r2SCAN+rVV10 run on beryllium tin fluoride BeSnF4 [No. 143] finished: volume of the unit cell = 86.34 Å³, number of formula units Z = 1
PBEsol run on lithium lutetium bismuth telluride Li2LuBiTe4 [No. 10] finished: unit cell volume = 221.2 Å³, number of atoms in the cell = 8
SevenNet-l3i5 (machine-learned potential) run on Mo3Co3Pt2 intermetallic [No. 25] finished: unit cell volume (Z = 1) = 112.8 Å³, volume per atom = 14.10 Å³
LDA run on GaAl2N2Sb [No. 156] finished: cell volume = 90.08 Å³, number of atoms in the cell = 6, volume per atom = 15.01 Å³